Calculated properties

According to r2SCAN+U, K3AgCu2F9 [P-1] has an energy above hull of 20 meV/atom and a density of 4.11 g/cm³.
According to r2SCAN, monoclinic Ag2Sc2SnS6 [C2/m, #12] has an energy above hull of 34 meV/atom, a cohesive energy of 4.31 eV/atom, a density of 4.35 g/cm³ and a formation energy with spin-orbit coupling of -1.144 eV/atom.
According to r2SCAN, cubic Fr2KRuF6 [Fm-3m, #225] has an energy above hull of 0.0 meV/atom, a density of 5.99 g/cm³ and a formation energy with spin-orbit coupling of -2.629 eV/atom.
According to r2SCAN, cubic Ba2BiTaO6 has an energy above hull of 25 meV/atom, a cohesive energy of 5.89 eV/atom, a density of 7.93 g/cm³ and a formation energy with spin-orbit coupling of -2.701 eV/atom.